Simulation summary

r2SCAN+U and HSE06 gives GeMoO4 (space group I4_1md, #109) a maximum thickness-shear-mode (TSM) coupling coefficient k² of 0.3 %, a maximum e_31,f of 0.37 C m⁻² and a highest figure of merit for piezoelectric energy harvesting of 0.8 GPa. r²SCAN predicts that Ag3AuSe2 (space group R32, #155) has a maximum thickness-shear-mode (TSM) coupling coefficient k² of 4.7 %, a maximum e_31,f of 0.42 C m⁻² and a highest figure of merit for piezoelectric energy harvesting of 1.3 GPa. r²SCAN predicts that Cu3POSe3 (space group Cm) has a maximum thickness-shear-mode (TSM) coupling coefficient k² of 2.8 %, a maximum e_31,f of 0.32 C m⁻² and a highest figure of merit for piezoelectric energy harvesting of 1.1 GPa. r²SCAN gives AgMgPO4 (space group I-4, #82) a maximum thickness-shear-mode (TSM) coupling coefficient k² of 4.7 %, a maximum e_31,f of 0.33 C m⁻² and a highest figure of merit for piezoelectric energy harvesting of 2.1 GPa. r2SCAN+rVV10 and r2SCAN gives MgGa2Se4 (space group I-4) a maximum thickness-shear-mode (TSM) coupling coefficient k² of 1.1 %, a maximum e_31,f of 0.19 C m⁻² and a highest figure of merit for piezoelectric energy harvesting of 0.46 GPa. r²SCAN gives V2Fe3Ge2 (space group R3m, #160) a maximum thickness-shear-mode (TSM) coupling coefficient k² of 4.5 %, a maximum e_31,f of 2.80 C m⁻² and a highest figure of merit for piezoelectric energy harvesting of 11.1 GPa. r2SCAN+rVV10 and r2SCAN gives K2S3 (potassium trisulfide) (space group Cmc2_1, #36) a maximum thickness-shear-mode (TSM) coupling coefficient k² of 0.7 %, a maximum e_31,f of 0.22 C m⁻² and a highest figure of merit for piezoelectric energy harvesting of 0.83 GPa. r2SCAN+U and HSE06 gives NiMnP2O7 (space group C2, #5) a maximum thickness-shear-mode (TSM) coupling coefficient k² of 19.1 %, a maximum e_31,f of 1.77 C m⁻² and a highest figure of merit for piezoelectric energy harvesting of 23.8 GPa. r2SCAN and HSE06 gives SrTiIrO6 (space group P312, #149) a maximum thickness-shear-mode (TSM) coupling coefficient k² of 1.8 %, a maximum e_31,f of 0.84 C m⁻² and a highest figure of merit for piezoelectric energy harvesting of 2.2 GPa. r2SCAN and PBEsol+U predicts that Cu2FeSiSe4 (space group I-42m) has a maximum thickness-shear-mode (TSM) coupling coefficient k² of 0.2 %, a maximum e_31,f of 0.11 C m⁻² and a highest figure of merit for piezoelectric energy harvesting of 0.1 GPa. r²SCAN gives zinc-blende boron phosphide (space group F-43m, #216) a maximum thickness-shear-mode (TSM) coupling coefficient k² of 0.1 %, a maximum e_31,f of 0.13 C m⁻² and a highest figure of merit for piezoelectric energy harvesting of 0.2 GPa. r2SCAN+U and HSE06 gives LiMoP2O7 (space group P2_1, #4) a maximum thickness-shear-mode (TSM) coupling coefficient k² of 0.6 %, a maximum e_31,f of 0.21 C m⁻² and a highest figure of merit for piezoelectric energy harvesting of 0.93 GPa. r2SCAN+rVV10 and r2SCAN gives CdZn3Te4 (space group P-43m, #215) a maximum thickness-shear-mode (TSM) coupling coefficient k² of 0.0 %, a maximum e_31,f of 0.01 C m⁻² and a highest figure of merit for piezoelectric energy harvesting of 0 GPa. r²SCAN gives huntite-type dysprosium aluminum borate a maximum thickness-shear-mode (TSM) coupling coefficient k² of 11.1 %, a maximum e_31,f of 1.56 C m⁻² and a highest figure of merit for piezoelectric energy harvesting of 27.6 GPa. r2SCAN+rVV10 and r2SCAN gives BaSrMgAs2 (space group Cmc2_1, #36) a maximum thickness-shear-mode (TSM) coupling coefficient k² of 9.6 %, a maximum e_31,f of 0.80 C m⁻² and a highest figure of merit for piezoelectric energy harvesting of 4.6 GPa. r²SCAN predicts that BaSrAg2S2F2 (space group P4mm, #99) has a maximum thickness-shear-mode (TSM) coupling coefficient k² of 1.2 %, a maximum e_31,f of 0.25 C m⁻² and a highest figure of merit for piezoelectric energy harvesting of 0.41 GPa. r²SCAN gives Al2AsP (space group I-42d, #122) a maximum thickness-shear-mode (TSM) coupling coefficient k² of 0.0 %, a maximum e_31,f of 0.03 C m⁻² and a highest figure of merit for piezoelectric energy harvesting of 0 GPa. r²SCAN gives Al2CS (space group I-42d, #122) a maximum thickness-shear-mode (TSM) coupling coefficient k² of 0.1 %, a maximum e_31,f of 0.15 C m⁻² and a highest figure of merit for piezoelectric energy harvesting of 0.3 GPa.